CrNpF₆ (space group No. 148) by r²SCAN+U -> mh* (ab plane) 32 m₀, mh* along c 24 m₀
ZnAl₂SnO₆ (space group No. 146), R3 order with 23% unlike pairs by HSE06 -> calculated VBM–CBM gap 4.3 eV
HfNI/WTeS van der Waals heterostructure by r²SCAN+rVV10 with HSE06 band edges -> conduction band lineup (HfNI measured from WTeS) 0.501 eV
GaAl₃Sb₄ (space group No. 215) by r²SCAN+rVV10 shifted to the HSE06 gap -> direct optical absorption coefficient α at λ = 589 nm 1.7 per μm, η_max of an ideal 0.5 μm thick solar cell (direct transitions only) 20.5 %
Ga4O3 (space group R-3m) by r2SCAN -> formation enthalpy -1.3 eV/atom
F-43m GaN(110) on F-43m SiC(110) by r²SCAN+rVV10 -> work of separation (WoS) 6.00 J/m^2, shortest nearest-neighbour distance across the interface 1.79 Å, interface dipole Δ -0.968 eV
tetranickel nitride (space group No. 221), double counting: fixed, kelvin: 600 by PBEsol+DMFT at 600 K with no U on the anions and a fixed double counting, paramagnetic -> paramagnetic DMFT band gap 0.0 eV, ratio of the DMFT effective mass to the band mass 2.20, Sommerfeld constant per formula unit calculated within DMFT 43.4 mJ/(mol K²), largest screened local moment along one axis from paramagnetic DMFT 0.60 Bohr magnetons, largest DMFT instantaneous local moment m_inst along the spin quantisation axis 1.05 Bohr magnetons
BaTlO₆I (space group No. 149) by HSE06 -> calculated VBM–CBM gap 3.3 eV
CsNaOsO4 (space group I-4) by PBEsol -> min. optical phonon freq. at Γ (imag. as negative) 69.63 1/cm
CaSb₂Te₄(0001) surface (space group No. 166) by r²SCAN+rVV10 -> VBM depth below vacuum 5.3 eV
Sc₂Ge (space group No. 62) by r²SCAN+rVV10 -> formation enthalpy -0.8 eV/atom
Ti4CON2 (space group P2/m) by r2SCAN -> Ti 3d PDOS at EF (states/eV/Ti atom) 0.65, C 2p PDOS at EF (states/eV/C atom) 0.088, O 2p PDOS at EF (states/eV/O atom) 0.077, N 2p PDOS at EF (states/eV/N atom) 0.075
β-(InₓGa₁₋ₓ)₂O₃ (x = 0.125)/β-Ga₂O₃ heterojunction on β-AlIn₀.₅Ga₀.₅O₃(010) by a dielectric-dependent hybrid+SOC -> conduction band lineup (β-Ga₂O₃ measured from β-In₀.₂₅Ga₁.₇₅O₃) 0.197 eV, calculated energy gap of β-In₀.₂₅Ga₁.₇₅O₃ 4.784 eV, calculated energy gap of β-Ga₂O₃ 4.935 eV
RbNaThBr6 (space group P-31c) by r²SCAN+SOC -> spin splitting of the valence band 0.00 meV, VB spin-splitting coefficient α 0.00 eV Å, conduction-band spin splitting 0.00 meV, linear spin-splitting coefficient of the conduction band 0.00 eV Å
Sc3PdAl3Ge2 (space group P-62m) by r2SCAN -> interband ε2 averaged over 800–2500 nm 21
corundum-type indium(III) sulfide, -0.75% uniaxial strain along [0001] by HSE06 -> calculated VBM–CBM gap 1.5 eV; vs experimental value: unstrained In2S3 (β, I41/amd): band gap 2.1 eV (indirect)
sulvanite-type copper tantalum telluride, copper on the tantalum site (Cu_{Ta}), in the growth that favours it most by r²SCAN+rVV10 with HSE06 band edges -> defect formation energy of the -3 charge state for EF at the valence band edge 4.97 eV, defect formation energy of the -4 charge state for EF at the valence band edge 7.03 eV
NbIrZn₂ (space group No. 59) by r2SCAN -> Nb 4d PDOS at EF (states/eV/Nb atom) 0.47, Ir 5d PDOS at EF (states/eV/Ir atom) 0.22, Zn 3d PDOS at EF (states/eV/Zn atom) 0.008
D019 Ti₃In (space group No. 194) by HSE12s -> calculated VBM–CBM gap 0.0 eV
Tl₃PO₃S (space group No. 173) by r²SCAN+rVV10 -> energy above hull (E_hull) 44 meV per atom, atomization energy per atom 4.15 eV/atom, crystal density 6.93 g/cm^3, formation enthalpy with spin-orbit coupling -1.316 eV/atom
bixbyite dysprosium oxide, carbon-for-dysprosium substitution, crystallographic site 24d, x/a = 0.28, y/b = 0, z/c = 0.25 by DD-RSH-CAM (remark: 4f levels left out) -> (+/-) CTL above the VBM 4.79 eV, (+/-) CTL below the CBM 2.12 eV, (-/2-) CTL above the VBM 6.31 eV, (-/2-) CTL below the CBM 0.60 eV, (2-/3-) CTL above the VBM 6.33 eV, (2-/3-) CTL below the CBM 0.58 eV
LaYFe₄ (space group No. 216) by r2SCAN -> local magnetic moment on La -0.45 Bohr magnetons, local magnetic moment on Y -0.52 Bohr magnetons, local magnetic moment on Fe 2.63 Bohr magnetons
HfZrNbN3 (space group P3m1) by PBEsol -> formation enthalpy -1.7 eV/atom
Ti₃FeRh₂ (space group No. 65) by r2SCAN -> ωp 4.38 eV, rms Fermi velocity ⟨v_F²⟩^(1/2) 3.81 ×10⁵ m/s, λ × ρ0 10.2 ×10⁻¹⁶ Ω m², min. plasma freq. 3.81 eV, ωp,max 4.76 eV, product of bulk resistivity and mean free path (ρ0λ) along the optimal axis 8.68 ×10⁻¹⁶ Ω m²